DFT results

## monoclinic PtCo2NiGe4 [Pm]
r2SCAN+rVV10 results
electronic density of states near the Fermi level (within about 0.2 eV): 0.260 states/eV per atom

## monoclinic Mn(NH3)2Cl2 [C2/m]
r2SCAN+U+rVV10 results
zz component of the Mn electric-field-gradient tensor in its principal axis system: -8.51 ×10²¹ V/m²
Mn quadrupolar asymmetry parameter ηQ: 0.13
Mn NQCC (absolute value): 67.9 MHz
highest pure quadrupole resonance frequency of manganese: 20.3 MHz
zz component of the N electric-field-gradient tensor in its principal axis system: -5.90 ×10²¹ V/m²
N quadrupolar asymmetry parameter ηQ: 0.06

## SrB4S7 [Pmn21], at 300 K
r2SCAN results
single-grain lattice thermal conductivity κl (a axis, 100 nm grain): 1.9 W m-1 K-1
single-grain lattice thermal conductivity κl (b axis, 100 nm grain): 3.5 W m-1 K-1
single-grain lattice thermal conductivity κl (c axis, 100 nm grain): 4.0 W m-1 K-1

## monoclinic LiCrGe2O6 [P21/c]
BLYP results
E_f: -1.85 eV per atom

## orthorhombic BaGdGe2 [Cmcm]
PBEsol results
E_f: -0.76 eV per atom

## cubic MgF2 [Pa-3], at a pressure of 4 GPa
PBEsol results
wavenumber of the lowest-lying optical phonon at the Brillouin zone centre (negative if imaginary): 113.2 1/cm
average κL at 300 K: 10.67 W m-1 K-1
average lattice thermal conductivity of the isotopically pure crystal at 300 K: 10.77 W m-1 K-1
measured: MgF2 (P42/mnm) at ambient pressure: thermal conductivity 0.151 W/(cm K) (293 K)

## orthorhombic Cd4SeS3 [Pmn21], Si dopant on a Se site (Si_Se)
r2SCAN+rVV10, against HSE06's band edges results
defect donor level below the conduction band edge: 1.11 eV
acceptor energy level EA measured from the top of the valence band: 1.34 eV
deepest defect level measured from the nearest band edge: 0.93 eV

## BaCN2 [I4/mcm]
r2SCAN results
mass per unit volume: 4.51 g/cm³
ΔE vs. competing phases: -430 meV/atom
energy of cohesion: 5.75 eV per atom
measured: BaCN2 (orthorhombic, Pn21a or Pnma): density 3.11 g/cm³ (single crystal, X-ray density, X-ray diffraction)

## KCeAlS4 [P21/m]
r2SCAN+rVV10 results
effective electron mass in the a direction: 17 m_0
conduction-band effective mass along b: 36 m_0

## tetragonal K4MgH6 [P4/mnc]
r2SCAN results
valence-band separation Ev1 − Ev2: 0.00 eV

## monoclinic PdCrSe4 [C2/m]
r2SCAN with spin–orbit coupling results
MAE density: 0.65 MJ/m³
MCA energy: 0.50 meV per magnetic atom

## triclinic C11H13BrN2O2S2 [P-1]
r2SCAN+rVV10 results
zz component of the Br electric-field-gradient tensor in its principal axis system: 75.3 ×10²¹ V/m²
Br quadrupolar asymmetry parameter ηQ: 0.08
Br NQCC (absolute value): 562 MHz
highest pure quadrupole resonance frequency of bromine: 281 MHz

## orthorhombic Fe2Zn2OSe3 [C222]
HSE06 results
maximum atom-resolved spin moment: 3.528 μ_B

## Ti2Be3Si [P63/mmc]
r2SCAN results
site magnetic moment (max.): 0.64 μ_B
μ_0M_s: 0.29 T
spin polarization ratio at the Fermi energy (absolute value): 42 %
energy of the lowest non-ferromagnetic order relative to the ferromagnetic state: 9 meV per magnetic atom

## CsSmO2 [P63/mmc]
r2SCAN results
root mean square atomic displacement (Cs, ∥ c, 298 K): 0.120 Å
rms vibrational amplitude of cesium in a direction perpendicular to c at 298 K: 0.097 Å
root mean square atomic displacement (Sm, ∥ c, 298 K): 0.084 Å
rms vibrational amplitude of samarium in a direction perpendicular to c at 298 K: 0.068 Å
root mean square atomic displacement (O, ∥ c, 298 K): 0.093 Å
rms vibrational amplitude of oxygen in a direction perpendicular to c at 298 K: 0.087 Å

## monoclinic Y4TeSe2S [P2/m]
r2SCAN results
worst-axis ρ0λ: 58.5 ×10⁻¹⁶ Ω m²